Compound; Space group; Functional; Lightness (L*); CIELAB a*; CIE 1976 b* coordinate; Colour coordinate C* (CIELAB)
CeMoN3; Pnma; DFT-r2SCAN; 72; 0.00; 1; 1
Sc2Pd5Au; Pbam; DFT-r2SCAN; 83; -2; -7; 7
Sc4CoNi2Rh; R-3m; DFT-r2SCAN; 70; 4; 4; 6
Ba3Cu2; P4/mbm; DFT-r2SCAN; 79; -6; 10; 11
Ag5Al; P2/m; DFT-r2SCAN; 90; 3; 7; 8
CsK2Pt3P2; R-3m; r2SCAN+rVV10; 69; -1; 13; 13
Pd3Se; Cmcm; DFT-r2SCAN; 74; 9; 2; 9
Sr2Pd6Ge; Fm-3m; DFT-r2SCAN; 76; 0.00; 9; 9
PdPt2Ga2; R-3m; DFT-r2SCAN; 80; 1; 16; 16
CoPtP; F-43m; DFT-r2SCAN; 79; 0.00; 3; 3
Sr2RhZn3Ge4; P-4m2; DFT-r2SCAN; 75; 4; -5; 6
Mg2Cu4Ga3; Cmce; DFT-r2SCAN; 85; 5; 1; 5
Pt2ZrIn; Fm-3m; DFT-r2SCAN; 67; 2; 2; 3
Rh3PdZn4; I4/mmm; DFT-r2SCAN; 78; -2; 2; 3
Pd8GeSb2; C2/m; DFT-r2SCAN; 79; 1; 6; 6
La2ScPt4Ga3; P-4m2; DFT-r2SCAN; 74; 0.00; 4; 4
ZrPSe; Immm; DFT-r2SCAN; 69; -1; -6; 6
MgCu4Bi; F-43m; DFT-r2SCAN; 83; -1; 3; 3
Mg3Au2Zn3; Cmcm; DFT-r2SCAN; 87; 1; -1; 2
Pd5Ag; Cmmm; DFT-r2SCAN; 85; 0.00; 4; 4
Ag2ZnIn; P4/mmm; DFT-r2SCAN; 92; -1; 0.00; 1
Mg2Ag3Ga2; Immm; DFT-r2SCAN; 88; 2; 0.00; 2
TaIr; Pmma; DFT-r2SCAN; 77; 0.00; 0.00; 1
Th5Pb3; P6_3/mcm; DFT-r2SCAN; 79; 0.00; 3; 3